NSc2Y (P63/mmc) was studied in r2SCAN, where its site magnetic moment (max.) equals 0.31 Bohr magnetons, its μ_0M_s equals 0.00 T, its magnitude of the spin polarisation of the Fermi-level density of states equals 0.00 % and its energy gain of the FM state over the most stable alternative spin configuration equals -16 meV per magnetic atom.

Within r2SCAN+rVV10, BiFeNi2 (Fm-3m) is found to have a site magnetic moment (max.) of 3.15 Bohr magnetons, a μ_0M_s of 0.77 T, a magnitude of the spin polarisation of the Fermi-level density of states of 45 % and an energy gain of the FM state over the most stable alternative spin configuration of 33 meV per magnetic atom.